Simulation summary

1. Sc₂Fe₃Ru (P6₃/mmc, #194): r²SCAN + SOC orbital moments (spins along c, Sc) -0.003 μB, orbital moments (spins along a, Sc) -0.001 μB, orbital moments (spins along a, Ru) 0.012 μB
2. gallium(II) sulfide (GaS) (P6̄m2, #187), conduction-band electrons: HSE06 + SOC Seebeck coefficient at 900 K (doping 1e+18 per cm³) -713 μV/K, Seebeck coefficient at 900 K (doping 1e+19 per cm³) -514 μV/K, Seebeck coefficient at 900 K (doping 1e+20 per cm³) -317 μV/K, Seebeck coefficient at 900 K (doping 1e+21 per cm³) -132 μV/K
3. MnCoIrGe (F4̄3m, #216): DFT-r2SCAN elastic constant (C11) 278 GPa, elastic constant (C12) 185 GPa, elastic constant (C44) 112 GPa
4. TlAgSnF₆ (P312, #149): DFT-r2SCAN bulk over shear modulus 4.96, longitudinal sound speed 2.44 km/s, transverse sound speed 0.97 km/s, mean sound speed 1.10 km/s, Debye temperature 122 K, minimum lattice thermal conductivity 0.34 W/(m K)
5. KSr₂SbCl₈ (P2/m, #10): r²SCAN+rVV10 energy above hull 89 meV/atom, cohesive energy 3.65 eV/atom, density 2.75 g/cm³, formation energy with spin-orbit coupling -2.136 eV/atom
6. NaZnPOS3 (P1): r²SCAN shifted to the HSE06 gap refractive index at 589 nm (at 26° from c) 1.92, refractive index at 589 nm (at 53° from b) 2.14, refractive index at 589 nm (at 50° from a) 2.14
7. In₃Te (R3̄m, #166): r²SCAN+rVV10 mean Bader basin volume (In) 26.7 Å³, mean Bader basin volume (Te) 35.1 Å³
8. Sr₂MnI₆ (P3̄1m, #162): rVV10 energy of formation -1.6 eV/atom
9. La2Rh3Pt (R-3m): DFT-r2SCAN field gradient Vzz (La) 1.60 ×10²¹ V/m², field gradient's asymmetry (La) 0.00, quadrupole coupling size (La) 7.98 MHz, highest NQR line (La) 1.71 MHz, field gradient Vzz (Rh) -9.78 ×10²¹ V/m², field gradient's asymmetry (Rh) 0.05
10. ZrVP (Pnma, #62): DFT-r2SCAN percent change of axes for 1 percent of volume (a) 0.30, percent change of axes for 1 percent of volume (b) 0.35, percent change of axes for 1 percent of volume (c) 0.35
11. CuAu₈In₂ (Immm, #71): DFT-r2SCAN mean interband ε2 from 800 to 2500 nm 32
12. Ca₂ZnN₂ (I4/mmm, #139), Ca interstitial: r²SCAN with HSE06 band edges (remark: further charges may be stable) emission width at 300 K (electron capture at charge +2) 0.35 eV
13. Au₅GeBi (P4/mmm, #123): DFT-r2SCAN electrons per atom (filled shells, Au 5d) 9.7, band centre from the Fermi level (filled shells, Au 5d) -4.48 eV, electrons per atom (filled shells, Ge 4s) 1.8, band centre from the Fermi level (filled shells, Ge 4s) -7.96 eV, electrons per atom (filled shells, Ge 4p) 2.8, band centre from the Fermi level (filled shells, Ge 4p) -4.17 eV
14. Ba(N3)2 (P21/m), S on N's site, site 2e at 0.78 0.25 0.58: r²SCAN with HSE06 band edges (remark: further charges may be stable) transition level above valence band (+1/0) 2.08 eV, transition level below conduction band (+1/0) 3.02 eV, transition level above valence band (0/-1) 2.72 eV, transition level below conduction band (0/-1) 2.37 eV
15. Sc₄Pd₅Pt (C2/m, #12): DFT-r2SCAN reflectance (450 nm) 41 %, reflectance (550 nm) 48 %, reflectance (633 nm) 50 %, reflectance (650 nm) 50 %
16. Si(SeO₄)₂ (C2/c, #15): r²SCAN+rVV10 energy of formation -1.1 eV/atom
17. Ga(NH₃)F₃ (Aem2, #39), (120) face, a half layer of H₄F₂ termination above N, from the bulk band edges: DFT-HSE06 surface electron affinity 2.5 eV
18. CaMgZn (Pbcm, #57): DFT-r2SCAN width of hyperbolic range 0.00 eV, mean interband ε2 from 800 to 2500 nm 50
19. chalcopyrite silver gallium sulfide, Ga antisite on the S site: r²SCAN with HSE06 band edges (remark: further charges may be stable) zero phonon line (hole capture at charge 0) 1.24 eV, relaxation energy (hole capture at charge 0) 0.26 eV, mean phonon energy (hole capture at charge 0) 23 meV, lower bound on the Huang Rhys factor (hole capture at charge 0) 10.9, classical barrier to nonradiative capture (hole capture at charge 0) 0.95 eV, emission peak if radiative (hole capture at charge 0) 0.99 eV
20. La₃Ag₂In₄ (C2/m, #12): DFT-r2SCAN shear modulus 34.2 GPa, Young's modulus 86.0 GPa, Poisson ratio 0.26, density 7.41 g/cm³, hydrostatic bulk modulus 57.1 GPa, universal anisotropy index 0.35
21. Li₄TaNb₃O₁₂ (R3, #146), Nb antisite on the Ta site: r²SCAN with HSE06 band edges (remark: further charges may be stable) transition level above valence band (+4/+3) 0.76 eV, transition level below conduction band (+4/+3) 4.28 eV, transition level above valence band (+3/0) 0.92 eV, transition level below conduction band (+3/0) 4.11 eV
22. TiV₆Mn₂ (C2/m, #12): DFT-r2SCAN interband ε2 (3 eV) 26, interband ε2 (5 eV) 9.3
23. SrCdAsF (P4/nmm, #129): DFT-r2SCAN hole mass (in the ab plane) 0.35 m_e
24. μ-Nb₆Co₇, 300 K: DFT-r2SCAN cubic forces at classical thermal displacements percent of harmonic 12, four phonon percent of heat carrying phonons scattering 6, tunnelling percent of conductivity 2